ZrWSe2Te2 (P2/m) by DFT-PBE -> unit cell volume 163.1 Å³, number of formula units Z 1
strontium tetraborate (Pmn2_1) by DFT-r2SCAN -> unit cell volume (24 atoms) 201.4 Å³
YNiPb (P6_3mc) by DFT-r2SCAN -> unit cell volume (6 atoms) 129.0 Å³
Sn4Si9C (Cm) by DFT-PBEsol -> unit cell volume (28 atoms) 598.3 Å³, volume per atom 21.37 Å³
In2TeSe (Fmmm) by DFT-PBEsol -> unit cell volume (32 atoms) 915.7 Å³
Si8GeCSn6 (Cm) by PET-OMat-S (machine-learned potential) -> unit cell volume 776.7 Å³, number of formula units Z 2
TaNbV2O10 (Pm) by DFT-PBEsol -> unit cell volume 172.2 Å³, number of atoms in the cell 14, volume per atom 12.30 Å³
rhodochrosite (MnCO3) (R-3c) by PET-OMat-S (machine-learned potential) -> unit cell volume (hexagonal axes) 323.1 Å³, number of formula units Z 6